DFT results

GGA-PBE predicts that SnGaAlCd₃O₈ (Cm, No. 8) has a cell volume of 365.7 Å³ and a number of formula units Z of 2.